Simulation summary

| crystal | space group | case | functional | result |
|---|---|---|---|---|
| BaSnF6 (barium hexafluorostannate) | R-3, #148 | - | AFQMC on the volume (with the RPA's size correction) | bulk modulus by AFQMC 50 GPa; volume by AFQMC 14.40 Å³ per atom; correction by AFQMC to the volume 1.4 % |
| TlRa2Cu2CmO7 | Pmm2, #25 | - | r2SCAN+U | sizes of spin moments (with spin-orbit coupling, Cu) 0.55 μB; sizes of spin moments (with spin-orbit coupling, Cm) 6.29 μB |
| SrPdGeO5 | C2/c | - | DFT (r2SCAN) | electrons per atom (filled shells, O 2p) 5.0; band centre from the valence band top (filled shells, O 2p) -3.62 eV |
| CaLaMnTiO6 | Pc, #7 | - | r2SCAN+U | computed least direct gap 0.98 eV |
| KYVCl6 | P-31c, #163 | - | r2SCAN+U+rVV10 | magnetisation 0.14 T |
| SrPt2O4 | P-1, #2 | - | DFT (r2SCAN) | resistivity times mean free path along worst axis 274 ×10⁻¹⁶ Ω m² |
| Cs2ScPuBr6 | Fm-3m, #225 | - | r2SCAN+rVV10 | computed band gap with spin-orbit coupling 0.00 eV |
| ordered Hf0.5Ti0.5Pd2 | C2/m, #12 | - | DFT (r2SCAN) | elastic constant (C46) -6.3 GPa |
| W2Cu3Ga8 | I-43d, #220 | - | DFT (r2SCAN) | formation energy -0.1 eV/atom |
| CaGaAlSi | P-3m1, #164 | - | DFT-PBEsol | net magnetic moment 0.0 μB/atom |
| GaCr3VTe8 | R3m, #160 | - | r2SCAN+rVV10 | site moments (Ga) 0.04 μB; site moments (Cr) 3.07 μB; site moments (V) 1.98 μB |
| Sc7Zr2S11 | P-1, #2 | - | r2SCAN+rVV10 | density 3.71 g/cm³; energy above competing phases 36 meV/atom; cohesive energy 5.90 eV/atom; states at Fermi level 0.25 per eV per atom |
| KSnSb | P63mc, #186 | - | hybrid DFT (HSE06) | formation energy -0.4 eV/atom |
| tetragonal CsPb2Cl5 | I4/mcm, #140 | - | r2SCAN+rVV10 | mean on site force constant (Cs) 32 N/m; mean on site force constant (Pb) 64 N/m; mean on site force constant (Cl) 45 N/m |
| CsK2Sc(PO4)2 | P-3m1, #164 | 300 K | DFT (r2SCAN) | cubic forces at classical thermal displacements percent of harmonic 14 |
| tetragonal WSi2(101) on monoclinic CuAl(11-2) | - | - | r2SCAN+rVV10 | work of separation 2.76 J/m²; shortest distance across 2.30 Å; contact potential 0.746 eV |